Calculated properties

Calculations on Cs₃Sr₂UTe₆ (space group C2/m, monoclinic) with r²SCAN+rVV10 yield a r.m.s. amplitude of vibration of cesium parallel to the a axis at 298 K of 0.172 angstrom, a b-axis RMS displacement of Cs at 298 K of 0.165 angstrom, an rms thermal displacement of Cs atoms parallel to c at 298 K of 0.146 angstrom, a r.m.s. amplitude of vibration of strontium parallel to the a axis at 298 K of 0.118 angstrom, a b-axis RMS displacement of Sr at 298 K of 0.117 angstrom and an rms thermal displacement of Sr atoms parallel to c at 298 K of 0.136 angstrom.
With r²SCAN shifted to the HSE06 gap, we obtain for FeBeSi (space group Fdd2) a calculated blueshift of the absorption onset from the bandgap of 0.11 eV, a direct optical absorption onset E_onset at 10 μm⁻¹ of 1.69 eV, a direct-transition absorption coefficient α(589 nm) of 66 per μm and an ideal solar cell efficiency for a 0.5 μm thick absorber with direct absorption only of 27.6 %.